Computed values

crystal, space group, theory, result
cubic ZrRhBe₂, "Fm-3m, cubic", r2SCAN, unit cell volume (Z = 4) 204.3 Å³
tetragonal RhPt, "P4/mmm, tetragonal", PBE, unit cell volume 29.80 Å³; number of atoms in the cell 2
orthorhombic Y₃SbS₂, "Immm, orthorhombic", PBEsol, cell volume (12 atoms) 277.6 Å³
VIBr, P21/m, r2SCAN+U+rVV10, unit cell volume (6 atoms) 176.8 Å³